crystal & space group & method & remark & result \\
\hline
monoclinic Cu2Na2Se3 & C2/m & r²SCAN & - & energy above hull 21 meV/atom; cohesive energy 3.17 eV/atom; states at Fermi level 0.53 per eV per atom; unenhanced Sommerfeld coefficient 8.82 mJ/(mol K²); density 4.72 g/cm³ \\
TbNi5Ge3 & Pnma & r²SCAN & - & energy above hull 0.0 meV/atom; states at Fermi level 0.46 per eV per atom; unenhanced Sommerfeld coefficient 9.72 mJ/(mol K²); density 9.03 g/cm³ \\
Ca3Co7B2 & R-3m & r²SCAN & - & energy above hull 150 meV/atom; cohesive energy 4.32 eV/atom; states at Fermi level 0.63 per eV per atom; unenhanced Sommerfeld coefficient 17.9 mJ/(mol K²); density 5.65 g/cm³ \\
monoclinic TiAlScO5 & P2_1/c & PET-MAD, harmonic, at constant volume, on a structure that the potential relaxed and DFT didn't & - & harmonic heat capacity at 298 K by a learned potential 143.2 J/(mol K) \\
TiMnFeAl & F-43m & r²SCAN & - & energy above hull 5 meV/atom; cohesive energy 4.35 eV/atom; states at Fermi level 0.43 per eV per atom; unenhanced Sommerfeld coefficient 4.00 mJ/(mol K²); density 5.60 g/cm³ \\
orthorhombic Pt4RhNb & Cmmm & r²SCAN & - & energy above hull 0.0 meV/atom; cohesive energy 6.30 eV/atom; states at Fermi level 0.84 per eV per atom; unenhanced Sommerfeld coefficient 11.82 mJ/(mol K²); density 17.68 g/cm³; formation energy with spin-orbit coupling -0.518 eV/atom \\
cubic VRhBa2O6 & Fm-3m & GGA-PBEsol & - & lowest optical phonon at the zone centre (negative if imaginary) 130.5 cm⁻¹; mean linear thermal expansion coefficient at 300 K 9.744 10⁻⁶/K; mean Grüneisen parameter at 300 K 1.954; heat capacity at constant pressure at 300 K 205.7 J/(mol K); entropy at 298.15 K 213.0 J/(mol K) \\
La3Ag2Au & Cmmm & r²SCAN & - & energy above hull 21 meV/atom; cohesive energy 3.95 eV/atom; states at Fermi level 0.76 per eV per atom; unenhanced Sommerfeld coefficient 10.80 mJ/(mol K²); density 8.37 g/cm³; formation energy with spin-orbit coupling -0.469 eV/atom \\
cubic Al3Cu & Pm-3n & GGA-PBEsol & - & lowest optical phonon at the zone centre (negative if imaginary) 54.70 cm⁻¹; mean linear thermal expansion coefficient at 300 K 28.10 10⁻⁶/K; mean Grüneisen parameter at 300 K 3.114; heat capacity at constant pressure at 300 K 100.32 J/(mol K); entropy at 298.15 K 141.08 J/(mol K) \\
MgAg2Zn & Fm-3m & r²SCAN, harmonic, at constant volume & - & harmonic heat capacity at 298 K by r2SCAN 95.6 J/(mol K) \\
orthorhombic SnMnCs2Te4 & Fddd & r²SCAN+rVV10 & - & vibrational entropy (50 K) 108.0 J/(mol K); vibrational entropy (100 K) 210.4 J/(mol K); vibrational entropy (200 K) 336.0 J/(mol K); vibrational entropy (298 K) 413.6 J/(mol K); vibrational entropy (600 K) 551.2 J/(mol K); vibrational entropy (1000 K) 652.8 J/(mol K) \\
doubly substituted Ni13In9 (Ni → Au at 4 of 13 Ni sites, In → Sb at 3 of 9 In sites) & - & r²SCAN & - & volume change on forming from the elements -13.90 %; heat of formation -0.1136 eV/atom; energy above competing phases 0.0887 eV/atom \\
tetragonal Pd2BiLiO4 & P4/nmm & r²SCAN & - & isochoric heat capacity (50 K) 29.6 J/(mol K); isochoric heat capacity (100 K) 63.2 J/(mol K); isochoric heat capacity (200 K) 120.8 J/(mol K); isochoric heat capacity (298 K) 153.6 J/(mol K); isochoric heat capacity (600 K) 185.6 J/(mol K); isochoric heat capacity (1000 K) 194.4 J/(mol K) \\
Hf2MoPt & P4/mmm & PBEsol+DMFT & - & electronic heat capacity coefficient γ 6.744 mJ/(mol K²) \\
orthorhombic AuTlSe & Pmma & a learned potential, harmonic, on a structure that the potential relaxed and DFT didn't & - & ratio of the lowest phonon gap's upper edge to its lower (1 if there is no gap) by a learned potential 1.4; zero-point energy by a learned potential 16.5 meV per atom; vibrational entropy at 298 K by a learned potential 161.7 J/(mol K) \\
tetragonal V2TiN & P4/nmm & r²SCAN & - & energy above hull 5 meV/atom; cohesive energy 5.71 eV/atom; states at Fermi level 0.62 per eV per atom; unenhanced Sommerfeld coefficient 5.80 mJ/(mol K²); density 5.79 g/cm³ \\
trigonal Y3SeS2 & P-3m1 & r²SCAN & - & energy above hull 13 meV/atom; cohesive energy 5.64 eV/atom; states at Fermi level 0.48 per eV per atom; unenhanced Sommerfeld coefficient 6.72 mJ/(mol K²); density 5.15 g/cm³ \\
monoclinic Al8Au3Y3 & C2/m & r²SCAN & - & energy above hull 50 meV/atom; cohesive energy 4.30 eV/atom; states at Fermi level 0.45 per eV per atom; unenhanced Sommerfeld coefficient 14.8 mJ/(mol K²); density 6.70 g/cm³; formation energy with spin-orbit coupling -0.649 eV/atom \\
cubic Ga12PdSc4 & Im-3m & r²SCAN & - & energy above hull 3 meV/atom; cohesive energy 3.75 eV/atom; states at Fermi level 0.21 per eV per atom; unenhanced Sommerfeld coefficient 8.3 mJ/(mol K²); density 6.45 g/cm³ \\
MnAlIrO6 & P-31c & r²SCAN+U & - & vibrational entropy (50 K) 4.5 J/(mol K); vibrational entropy (100 K) 21.6 J/(mol K); vibrational entropy (200 K) 75.6 J/(mol K); vibrational entropy (298 K) 131.4 J/(mol K); vibrational entropy (600 K) 261.0 J/(mol K); vibrational entropy (1000 K) 369.0 J/(mol K) \\
Np2Be4AlSi3 & P-4m2 & r²SCAN & - & cohesive energy 4.50 eV/atom; states at Fermi level 0.29 per eV per atom; unenhanced Sommerfeld coefficient 6.9 mJ/(mol K²); density 7.02 g/cm³; formation energy with spin-orbit coupling -0.336 eV/atom \\
cubic tin monophosphide (SnP) & - & PET-OMAD-S (machine-learned potential) & - & mean linear thermal expansion coefficient at 300 K 16.18 10⁻⁶/K; mean Grüneisen parameter at 300 K 2.013; heat capacity at constant pressure at 300 K 48.80 J/(mol K); entropy at 298.15 K 70.88 J/(mol K) \\
amorphous Ni50B35W15 & - & r²SCAN & a learned potential made the glass & states at Fermi level 0.51 per eV per atom; bare Sommerfeld coefficient 1.4 ×10⁻⁴ k_B/K per atom \\
tetragonal Ag6GeO8S & I4_1/amd & r²SCAN & - & vibrational entropy (50 K) 69 J/(mol K); vibrational entropy (100 K) 178 J/(mol K); vibrational entropy (200 K) 338 J/(mol K); vibrational entropy (298 K) 454 J/(mol K); vibrational entropy (600 K) 694 J/(mol K); vibrational entropy (1000 K) 888 J/(mol K) \\